Simulation summary

When Dy2CF2 (P-3m1, No. 164) (start: r²SCAN) is calculated with G₀W₀@r2SCAN (remark: 4f levels left out), the smallest direct energy gap from single-shot GW with r²SCAN orbitals and eigenvalues is 2.31 eV and the direct QP gap minus fundamental QP gap (G_0W_0 from r2SCAN) is 0.12 eV.